formula, symmetry, system, theory, remark, result
cotunnite-type CaH2, Pnma, interstitial copper atom (Cu_i), r2SCAN with HSE06 band edges, -, zero phonon line (hole capture at charge -1) 3.22 eV; relaxation energy (hole capture at charge -1) 0.97 eV; mean phonon energy (hole capture at charge -1) 79 meV; classical barrier to nonradiative capture (hole capture at charge -1) 1.30 eV; emission peak if radiative (hole capture at charge -1) 2.24 eV; emission width at 300 K (hole capture at charge -1) 0.68 eV
Sc2CaO4, Fd-3m, scandium interstitial (Sc_i), r2SCAN with HSE06 band edges, further charges may be stable, zero phonon line (hole capture at charge +2) 4.57 eV; relaxation energy (hole capture at charge +2) 0.96 eV; mean phonon energy (hole capture at charge +2) 65 meV; lower bound on the Huang Rhys factor (hole capture at charge +2) 14.7; classical barrier to nonradiative capture (hole capture at charge +2) 3.39 eV; emission peak if radiative (hole capture at charge +2) 3.61 eV